Calculated properties

Within DD-RSH-CAM, a tellurium-on-tantalum antisite defect in Ta₂O₃(TeO₃)₂ (P2₁/c) (site 4e at 0.37 0.0 0.6) is found to have an E(+1/-1) - E_VBM of 3.65 eV and an E_CBM - E(+1/-1) of 2.21 eV.
Within r2SCAN+rVV10, SrMnSb₂ (P4/nmm) is found to have a ρ of 5.75 g/cm³.
ScSbS₃ (R3c) was studied in r2SCAN meta-GGA, where its static dielectric constant ε0 equals 22.1.
Within DFT-LDA, a neutral Cr vacancy (site 2 of 3) in TlCr5S8 (C2/m) (28-atom cell, from the pure elements) (remark: not the ground state; doubtful: it includes the strain energy of another functional's geometry) is found to have a ΔEf of 2.46 eV.
Chlorine replacing oxygen in AlWO₄ (C2/m) (site 4i at 0.1 0 0.8) was studied in r2SCAN with HSE06 band edges (remark: further charges may be stable), where its emission FWHM at 300 K for hole capture in charge state 0 equals 0.59 eV.
Pr(HF)(BF₄)₂F (P2₁/m) was studied in r2SCAN meta-GGA (remark: has imaginary modes), where its most negative vibrational frequency of the lattice equals -21 1/cm, its maximum phonon wavenumber equals 3341 1/cm and its ωLO,max at Γ equals 3341 1/cm.
β-Na₂ThF₆ was studied in r2SCAN meta-GGA, where its n-type DOS effective mass equals 20 m_e, its 300 K effective density of conduction-band states NC equals 2.2e+21 cm⁻³, its energy distance from the lowest conduction band to the next equals 0.23 eV, its mh* equals 4.2 m_e, its density of states effective mass of holes equals 12 m_e and its effective valence band density of states (300 K) equals 1e+21 cm⁻³.
The (001) facet of NaNi₄As₃ (P4/mmm) was studied in the study of adsorption in HSE06 (starting from r2SCAN's structures), where its HSE06 ΔE_ads(H) equals -0.086 eV, its ΔE_ads(CO) at the HSE06 level equals -0.26 eV and its HSE06 adsorption energy difference E_ads(H) − E_ads(CO) equals 0.17 eV.
Within r2SCAN meta-GGA, K2BaMo2O8 (R-3m) (-1% uniaxial strain along [1-100]) is found to have an a-axis length of 5.961 Å, a c-axis lattice parameter of 21.45 Å, a ρ of 4.012 g/cm³, an average nearest-neighbor distance of 1.984 Å, a distance from potassium to the closest atom in its first coordination shell of 2.690 Å and a longest center-to-vertex distance in the K coordination polyhedron of 3.126 Å.
Within r2SCAN meta-GGA, A15 Mo₃Ir is found to have a net magnetization of 0.00 μB/atom.
Within r2SCAN+rVV10, Rb₂TlCdBr₆ (P2₁/c) is found to have a Tl-6s N(EF) per eV per Tl atom of 0.93, a Tl-6p N(EF) per eV per Tl atom of 0.013, a Cd-4d N(EF) per eV per Cd atom of 0.020 and a Br-4p N(EF) per eV per Br atom of 0.25.
Zn_Ga at the Pt(001)/GaAs(001) interface (1.56×10¹⁴ per cm²) was studied in r2SCAN meta-GGA (remark: an idealized interface; this method failed its lab check on Si and Ge), where its Schottky barrier height for electrons equals 0.88 eV and its p-type SBH equals 0.08 eV.
Sr₃O₂Cl₂ (C2/m) was studied in r2SCAN+rVV10, where its conduction-band effective mass along b equals 0.42 m_e, its conduction-band effective mass at 17° from the a axis equals 0.43 m_e and its electron effective mass along a direction 17° from the reciprocal axis c* equals 0.47 m_e.
Immm Rb2PtS2(011) on Fd-3m Ge(111) was studied in r2SCAN+rVV10, where its separation work equals 0.410 J m-2, its smallest cross-interface atomic separation equals 3.43 Å and its potential step due to the interface dipole equals -2.47 eV.
Within r2SCAN+rVV10 with HSE06 band edges, Fddd TiSi2(111) on P63mc AlN(10-10) (remark: this method failed a lab check: a barrier's change between two metals on one substrate) is found to have an n-type Schottky barrier height of 2.32 eV and a p-type Schottky barrier height of 3.33 eV.
Pb₂Cu₃O₂(NO₃)₂(SeO₃)₂ (Cmc2₁) was studied in r2SCAN+rVV10, where its lattice vibrational free energy at 50 K equals 76 meV per atom, its lattice vibrational free energy at 100 K equals 73 meV per atom, its lattice vibrational free energy at 200 K equals 59 meV per atom, its lattice vibrational free energy at 298 K equals 39 meV per atom, its lattice vibrational free energy at 600 K equals -59 meV per atom and its lattice vibrational free energy at 1000 K equals -241 meV per atom.
Within r2SCAN+rVV10, monolayer PtSe₂ stacked on monolayer SnS is found to have an interlayer adhesion energy of 19.6 meV/Å², an interlayer distance d of 3.26 Å and an interface dipole barrier of 0.264 eV.
Ca3PdAu3 (C2/m) was studied in r2SCAN meta-GGA, where its Ca-3d N(EF) per eV per Ca atom equals 0.29, its Pd-4d N(EF) per eV per Pd atom equals 0.12 and its Au-5d N(EF) per eV per Au atom equals 0.036.
BeI2 (Pna21) was studied in a fit to the RPA's screening (on r2SCAN's bands), where its inverse screening radius equals 1.17 Å⁻¹.
α-CO was studied in HSE06 hybrid DFT, where its theoretical direct band gap equals 7.891 eV.
MgNiPdGa (F4̄3m) was studied in r2SCAN meta-GGA, where its modulus of rigidity (G) equals 32.2 GPa, its elastic modulus (E) equals 89.4 GPa, its Poisson ratio (ν) equals 0.39, its ρ equals 7.80 g/cm³, its incompressibility K equals 135 GPa and its A^U equals 8.4.
Electrons in BaSb2B2O7 (R32) was studied in HSE06 + SOC, where its maximum power factor divided by relaxation time at 300 K equals 16 ×10¹⁰ W/(m K² s), its maximum power factor divided by relaxation time at 600 K equals 31 ×10¹⁰ W/(m K² s) and its maximum power factor divided by relaxation time at 900 K equals 45 ×10¹⁰ W/(m K² s).
AuI₃ (P2₁/c) was studied in MACE-MPA-0 (machine-learned potential) (remark: doubtful: it includes the strain energy of another functional's geometry), where its heat of formation equals -0.22 eV atom⁻¹.
Aluminum replacing cadmium (next to 2 Se and 2 Te) in MgCd₂SeTe₂ (Imm2) (1 in 10) was studied in r2SCAN+D3(BJ)+SOC (remark: doubtful: it includes the strain energy of another functional's geometry), where its ΔE_sub equals 1.06 eV.
Within HSE06 hybrid DFT, ScHfSnN (P3̄m1) is found to have a cell volume per atom of 16.7 Å3/atom.
Within r2SCAN+U, ZrV₂F₈ (C2/m) is found to have a stiffness coefficient c44 of 21.1 GPa, a stiffness coefficient c55 of 13.4 GPa, a stiffness coefficient c66 of 15.6 GPa, a stiffness coefficient c15 of -20.6 GPa, a stiffness coefficient c25 of 5.2 GPa and a stiffness coefficient c35 of -8.2 GPa.
Sb₂O₅ (Cmcm) was studied in r2SCAN meta-GGA, where its energy spacing of the two uppermost valence bands equals 0.81 eV.
The (101̄1) facet of mu-Ta₆Ni₇ (8.2 Å film) was studied in r2SCAN+rVV10, where its density of states within about 0.2 eV of the Fermi energy equals 0.995 states/eV per atom.
YMnGe (P4/nmm) was studied in r2SCAN meta-GGA, where its shortest Mn–Ge bond length equals 2.62 Å and its shortest Y–Ge bond length equals 3.01 Å.
Within r2SCAN meta-GGA, the 193Ir Mössbauer effect in TbIr₂B₂ (Fddd) is found to have an Ir isomer shift relative to Ir metal of 1.02 mm/s.
AgHg₃F₇ (C2/m) was studied in r2SCAN meta-GGA, where its mh* (7° from a) equals 12 m_e and its effective mass of holes in the b direction equals 24 m_e.
Sc₅Se₆ (C2/m) was studied in r2SCAN meta-GGA, where its modulus of rigidity (G) equals 48.3 GPa, its elastic modulus (E) equals 118 GPa, its Poisson ratio (ν) equals 0.23, its ρ equals 4.84 g/cm³, its incompressibility K equals 71.7 GPa and its A^U equals 0.56.